We ran r²SCAN on PdRh2NiMn4 (No. 123) and found that its magnetic moment is 18.34 μB/formula unit.

We ran r²SCAN on AgErBaSe3 (No. 63) (remark: 4f moments left out) and found that its magnetic moment is 0.00 μB/formula unit.

When lithium scandium oxide (LiScO2) (No. 166) is calculated with r²SCAN, the magnetic moment is 0.00 μB/formula unit.

When lithium yttrium tetrafluoride (LiYF4) (No. 125) is calculated with r²SCAN, the magnetic moment is 0.00 μB/formula unit.

When Mn4ZnO5 (No. 119) is calculated with r²SCAN+U, the magnetic moment is 0.00 μB/formula unit.

We ran PBEsol on NiFe (No. 221) and found that its magnetic moment is 3.39 μB/formula unit.

We ran r²SCAN on Th4YN5 (No. 166) and found that its magnetic moment is 0.00 μB/formula unit.

We ran r²SCAN+rVV10 on CuBiSCl2 (No. 63) and found that its magnetic moment is 0.00 μB/formula unit.

We ran r²SCAN on Hf3Sc2KB8O2 (No. 166) and found that its magnetic moment is 0.00 μB/formula unit.

We ran r²SCAN+rVV10 on HfLiRbTeO6 (No. 146) and found that its magnetic moment is 0.00 μB/formula unit.

When Th2CsP3 (No. 164) is calculated with HSE06, the magnetic moment is 0.00 μB/formula unit.

We ran r²SCAN on CaBi2TeSe3 (P2/m) and found that its magnetic moment is 0.00 μB/formula unit.

When MnCdBaO4 (No. 42) is calculated with HSE06, the magnetic moment is 0.00 μB/formula unit.

When FeGeN2 (No. 194) is calculated with LDA (remark: another spin order may be lower), the magnetic moment is 1.67 μB/formula unit.

When VCr3Cu2S8 (No. 166) is calculated with HSE06 (remark: another spin order may be lower), the magnetic moment is 9.24 μB/formula unit.

We ran r²SCAN on SnBa2B6S12 (No. 148) and found that its magnetic moment is 0.00 μB/formula unit.